- NaNiO2 in P2/c: PBEsol volume of the conventional unit cell (Z = 2) 78.57 Å³, volume per atom 9.821 Å³
- hexagonal Cd3Pt2Sr in P6/mmm: PBEsol unit cell volume 128.5 Å³, number of formula units Z 1
- orthorhombic Ba4CaCu2O9C in Amm2: r2SCAN+U+rVV10 volume of the conventional unit cell (34 atoms) 536.5 Å³
- Sn3PbSe4 in Pm-3m: rev-vdW-DF2 unit cell volume (Z = 1) 230.3 Å³, volume per atom 28.79 Å³
- tetragonal Al3NiRu2 in P4/mmm: PET-OMat-S (machine-learned potential) unit-cell volume 78.65 Å³, number of formula units Z 1
- SrAg4Bi3MnCr15O56 in P1: r2SCAN unit cell volume 1177 Å³, number of formula units Z 1, volume per atom 14.71 Å³
- trigonal HoTeF in P-3m1: r2SCAN+rVV10 unit-cell volume (Z = 2) 152.1 Å³
- monoclinic As2SSe2 in C2/m: rev-vdW-DF2 cell volume 222.5 Å³, number of atoms in the cell 10